Within r2SCAN, PdNiSi (space group No. 189) is found to have a cell volume (9 atoms) of 112.0 Å³ and a volume per atom of 12.44 Å³.

Within r2SCAN, RhFe$_{12}$ (space group No. 148) is found to have a volume of the unit cell (hexagonal axes) of 469.6 Å³ and a number of atoms in the cell of 39.

Ni4Zn (space group R-3m) was studied in r2SCAN, where its volume of the unit cell (hexagonal axes) equals 164.6 Å³, its number of formula units Z equals 3 and its volume per atom equals 10.97 Å³.

Within SevenNet-0 (machine-learned potential), TiHfSr$_4$O$_8$ (space group No. 65) is found to have a unit-cell volume of 411.8 Å³ and a number of formula units Z of 2.

palladium(II) oxychloride (space group No. 141) was studied in HSE06, where its cell volume V equals 403.8 Å³ and its number of formula units Z equals 4.

Within r2SCAN, Al$_3$ZnPd$_6$ (space group No. 11) is found to have a conventional cell volume (20 atoms) of 285.8 Å³.

Within r2SCAN+rVV10, AlCs$_2$BS$_4$ (space group No. 5) is found to have a cell volume (Z = 2) of 448.3 Å³.

Within r2SCAN, InGe2 (space group C2/m) is found to have a volume of the unit cell of 128.7 Å³ and a number of atoms in the cell of 6.

Within PBEsol, Mg2GeO4 (space group Pbam) (remark: doubtful: this method may have relaxed the cell to another structure than the given one) is found to have a unit-cell volume of 133.6 Å³ and a number of formula units Z of 2.

NbWRu6Si4 (space group I4/mmm) was studied in PET-OMAD-S (machine-learned potential), where its volume of the unit cell (24 atoms) equals 315.4 Å³.

Within PBE+D3, tin dioxide (space group No. 155) is found to have a unit cell volume (hexagonal axes) of 710.4 Å³, a number of formula units Z of 9 and a volume per atom of 26.31 Å³.

SrLi$_2$S$_2$ (space group No. 62) was studied in HSE06+D3, where its unit-cell volume (20 atoms) equals 357.0 Å³.